Simulation summary

Ti$_2$FePtSb$_2$ in No. 122, point defect H$_{\mathrm{i}}$, at the defect's most favorable μ limit by r²SCAN with HSE06 band edges → formation energy for E$_F$ in the middle of the band gap 1.28 eV
CaY$_2$ScAs$_4$ in No. 10 by DFT (r2SCAN) → C11 121 GPa, C12 42.9 GPa, C13 54.8 GPa, C22 123 GPa, C23 56.5 GPa, C33 111 GPa
SrCrF$_5$ in No. 15 by r²SCAN+U → modulus of elasticity in shear 27 GPa, Young's modulus E 71 GPa
B3As2Sb in I-4m2 by PET-OMAD-S (machine-learned potential) → cell volume per atom 15.0 Å³ per atom